Na₂HgO₂H₂ in I4/mmm
functional: r2SCAN+rVV10
magnetic moment per formula unit: 0.00 μB

Ta₃GdO₉ in P2₁/m
functional: r²SCAN
remark: the magnetic order is undecided
magnetic moment per formula unit: 0.00 μB

tetragonal double perovskite barium holmium tantalate
functional: HSE
remark: 4f moments left out
magnetic moment per formula unit: 0.00 μB

USrRa₄O₈ in P1
functional: r²SCAN
magnetic moment per formula unit: 0.00 μB

Mg₅OS₄ in P3m1
functional: r2SCAN+rVV10
magnetic moment per formula unit: 0.00 μB

Ba3VO3(BO3) in P-3
functional: r2SCAN+U
magnetic moment per formula unit: 0.00 μB

CrLiRb₂H₆ in P3̄m1
functional: CAM-B3LYP
remark: another spin order may be lower
magnetic moment per formula unit: 3.0 μB

GaMgGeN₃ in Cm
functional: r²SCAN
magnetic moment per formula unit: 0.00 μB

rutile chromium dioxide in P4₂/mnm
functional: r2SCAN+D4
magnetic moment per formula unit: 2.00 μB

FePtPdCu in F222
functional: r2SCAN+rVV10
remark: another spin order may be lower
magnetic moment per formula unit: 4.01 μB

VCu₂AgO₄ in C2/c
functional: r²SCAN
magnetic moment per formula unit: 0.00 μB

Pd₂Lu₇Te₂ in Imm2
functional: GGA-PBE
magnetic moment per formula unit: 0.00 μB